Task: estimate the r²SCAN+rVV10 result for WSi₂N₄ monolayer supported on NiSi₂(110).
Answer: unrelaxed work of adhesion 0.339 J/m², interlayer distance 3.47 Å, contact work function 4.80 eV and vacuum-level shift ΔE_vac upon sheet adsorption -0.382 eV

Task: estimate the HSE06 result for RbNaZnS₂ (space group C2/c, no. 15).
Answer: calculated largest energy gap near the Fermi level 3.463 eV and calculated E_gap (HOMO-LUMO) 3.463 eV

Q: What does r2SCAN give for Rb₃CdZn₂F₉ (space group P-3m1, no. 164)?
A: The average Rb Bader charge is 0.90 e, the average Cd Bader charge is 1.49 e, the average Zn Bader charge is 1.52 e and the average F Bader charge is -0.80 e.

Task: estimate the r2SCAN result for PtTiO₄ (space group I4₁md, no. 109) (300 K).
Answer: intragrain lattice thermal conductivity along a for a grain size of 100 nm 8.4 W/m-K, intragranular κ_lat along the b axis (grain size 100 nm) 8.4 W/m-K and phonon thermal conductivity in the c direction inside one 100 nm grain 8.9 W/m-K